DFT results

Calculations on SbAsSe3 (Pnma) with r2SCAN+rVV10 and r2SCAN yield a wavenumber ν̃ of the most intense IR line of 79 cm^-1, an I_IR of the strongest band of 1440 km/mol, a total infrared intensity of 3379 km/mol and a highest infrared-active longitudinal optical mode frequency of 241 cm^-1. Calculations on PtN2Se2 (C2/m) with r2SCAN+rVV10 yield a centroid of the Pt-projected phonon DOS of 151 cm^-1, a centroid of the N-projected phonon DOS of 463 cm^-1 and a centroid of the Se-projected phonon DOS of 179 cm^-1. Calculations on CrRuPt2 (P4/mmm) with DFT (r2SCAN) yield a Bader partial charge averaged over Cr sites of 1.10 e, a Bader partial charge averaged over Ru sites of 0.10 e and a Bader partial charge averaged over Pt sites of -0.60 e. Calculations on O1-CoO2 (P-3m1) with hybrid DFT (HSE06) yield a calculated bandgap of 2.11 eV. Calculations on BaSrLuBiO6 (Pc) with DFT (r2SCAN) yield a formation energy from the elements of -2.66 eV/atom. With DFT (r2SCAN), we obtain for CdZn2O3 (P3m1) an average volume per atom of 13.3 Å³ per atom. Calculations on electrons in CaAgAs (P-62m) with HSE06 + SOC yield a thermopower at 600 K for a doping level of 1e+18 cm⁻³ of -1 uV/K, a thermopower at 600 K for a doping level of 1e+19 cm⁻³ of -85 uV/K and a thermopower at 600 K for a doping level of 1e+20 cm⁻³ of -41 uV/K. Calculations on Y2NiP (Amm2) with DFT (PBEsol) yield a density of states within about 0.2 eV of the Fermi energy of 0.865 states/eV per atom, a Fermi velocity averaged over the Fermi surface of 2.214 10⁵ m/s, a Voigt–Reuss–Hill shear modulus of 55.89 GPa, an isotropic Young's modulus in the Voigt–Reuss–Hill (VRH) scheme of 140.4 GPa, a directionally averaged bare plasma frequency of 2.693 eV and an orientation-averaged ρλ product of 19.67 10⁻¹⁶ Ω m². With DFT (r2SCAN), we obtain for Pd2Ag2Al (I4/mmm) a shear modulus G of 47.3 GPa, a modulus of elasticity of 127 GPa, a ν of 0.34, a ρ_calc of 9.76 g cm⁻³, a bulk modulus of 135 GPa and a universal anisotropic index of 0.76. Calculations on La2PtGa3 (Imm2) with DFT (LDA) (remark: doubtful: it includes the strain energy of another functional's geometry) yield a formation energy from the elements of -0.81 eV/atom. With r2SCAN+rVV10, we obtain for C14H14N2O2S2 (P-1) an E_hull of 210 meV atom⁻¹, a cohesion energy of 4.89 eV/atom and a ρ_calc of 1.45 g cm⁻³. With DFT (r2SCAN), we obtain for In3GeO6 (Cmc21) a ρ_calc of 6.58 g cm⁻³, a decomposition energy (negative if stable) of 131 meV atom⁻¹, a cohesion energy of 4.48 eV/atom and a DOS(E_F) of 0.10 per eV per atom. Calculations on Zr2RuB6 (Pbam) with DFT (r2SCAN) yield an Im ε_inter at ħω = 3 eV of 15 and an Im ε_inter at ħω = 5 eV of 10. With hybrid DFT (HSE06), we obtain for a (010) film of ordered GaP0.5Sb0.5 (thickness ≈ 7 Å, indexed as {11-20} in the underlying hexagonal cell, B substituted for the outermost Ga) a calculated bandgap of 0.00 eV. With r2SCAN + SOC, we obtain for electrons in Bi2(SeO3)3 (P21/c) a max. power factor/τ (T = 300 K) of 6.3 ×10¹⁰ W/(m K² s), a max. power factor/τ (T = 600 K) of 7.3 ×10¹⁰ W/(m K² s) and a max. power factor/τ (T = 900 K) of 7.3 ×10¹⁰ W/(m K² s). Calculations on HfSnS2Se2 (Cm) with rVV10 yield a density of states within about 0.2 eV of the Fermi energy of 0.249 states/eV per atom, a Voigt–Reuss–Hill shear modulus of 15.86 GPa, an isotropic Young's modulus in the Voigt–Reuss–Hill (VRH) scheme of 41.09 GPa and a VRH Poisson's ratio of 0.296. With r2SCAN + SOC, we obtain for Bi2MnSe4 (C2/m) a Bi orbital moment for magnetization along the b axis of -0.002 μ_B. Calculations on phosphorus substituting for silicon in Cu2MgSiSeS3 (Cm) (at the allowed chemical potentials that minimize its formation energy) with r2SCAN with HSE06 band edges yield an energy of defect formation with the Fermi level at the gap centre of 1.97 eV. Calculations on La2SeSF2 (P4mm) with DFT (r2SCAN) yield a shear modulus G of 42.9 GPa, a modulus of elasticity of 111 GPa, a ν of 0.30, a ρ_calc of 5.94 g cm⁻³, a bulk modulus of 92.6 GPa and a universal anisotropic index of 0.22. Calculations on SrRhSbO6 (P312) with r2SCAN + SOC yield an orbital moment of O for c-axis magnetisation of 0.004 μ_B and a Rh orbital moment for magnetization along [1 −1 0] of 0.094 μ_B. With DFT (r2SCAN), we obtain for Sc2In4O9 (P-3c1) an elongation of the Wulff polyhedron of 1, a flatness of the equilibrium crystal habit of 1.071, a fraction of the Wulff shape covered by the predominant {hkl} family of 49 %, an average surface energy γ_avg of the Wulff particle of 1.42 J/m^2, an E_form (5 nm NP) of -2.338 eV/atom and a degree of sphericity of the equilibrium crystal habit of 0.94. Calculations on Mg2La3In4 (C2/m) with PET-MAD-S 1.6 (machine-learned potential) yield a Voigt–Reuss–Hill shear modulus of 34.40 GPa, an isotropic Young's modulus in the Voigt–Reuss–Hill (VRH) scheme of 83.92 GPa, a VRH Poisson's ratio of 0.220, a polycrystalline longitudinal sound velocity of 3.963 km s⁻¹, an aggregate shear-wave velocity V_S of 2.375 km s⁻¹ and a θ_D^el of 257.7 K. Calculations on fluorine substituting for sulfur in ZnS (P3m1) (Wyck. 1a, frac. coords. 0 0 0.34) with r2SCAN with HSE06 band edges yield a (+1/-1) CTL above the VBM of 2.53 eV and a (+1/-1) CTL below the CBM of 0.86 eV. With r2SCAN + SOC, we obtain for PbAc2Br2 (R-3m) a valence-band spin-splitting energy of 0.00 meV, a spin-splitting coefficient α_VB of 0.00 eV Å, a conduction-band spin splitting of 0.00 meV and a spin-splitting strength α in the conduction band of 0.00 eV Å. Calculations on HfNbMo (I4mm) with DFT (r2SCAN) yield an unscreened Drude plasma energy of 5.35 eV, a smallest principal Drude plasma energy ħω_p of 3.87 eV, a lowest plasmon excitation energy of 13.31 eV, a percentage of solar radiation absorbed by an opaque slab of 38 %, a luminous transmittance of a 10 nm thick film of 16 % and a width of the hyperbolic region of 0.00 eV. Calculations on Ca2Au4Al5 (Fmmm) with DFT (r2SCAN) yield a density of states at the Fermi energy of 0.27 per eV per atom. With DFT (PBEsol), we obtain for TiNiCo2 (P4/mmm) (at the lattice parameters of TiRhCo2) a polycrystalline longitudinal sound velocity of 5.953 km s⁻¹, an aggregate shear-wave velocity V_S of 3.360 km s⁻¹ and a θ_D^el of 487.3 K. With DFT (r2SCAN), we obtain for Ti2Co3Ge (P63/mmc) an ε_1 at 633 nm of 1.4 and an ε″(633 nm) of 26. With r2SCAN+U, we obtain for Zr15VO32 (P1) (remark: the magnetic order is undecided) a largest atomic magnetic moment of 0.77 μ_B, a saturation magnetization of 0.02 T and an energy gain of the FM state over the most stable alternative spin configuration of 0.0 meV per magnetic atom. Calculations on the neutral indium vacancy in ordered LiIn0.5Al0.5Se2 (I-42m) (periodic cell with 40 atoms) with hybrid DFT (HSE06) (remark: doubtful) yield a calculated widest band gap in the vicinity of the Fermi level of 1.126 eV. With DFT (r2SCAN), we obtain for a dilute Al solute in SrNi4Sn2 (I4/mcm) (remark: it replaces Sn) a dissolution enthalpy under solute-saturated conditions of 0.98 eV and a volume change ΔV of -6.5 Å³ per solute atom. With DFT (r2SCAN), we obtain for BaSn2 (R-3m) a ρ_calc of 5.45 g cm⁻³, a decomposition energy (negative if stable) of 63 meV atom⁻¹, a cohesion energy of 3.49 eV/atom and a DOS(E_F) of 0.11 per eV per atom.